Task: estimate the r2SCAN result for RhSi [Pnma].
Answer: net moment per formula unit 0.00 μB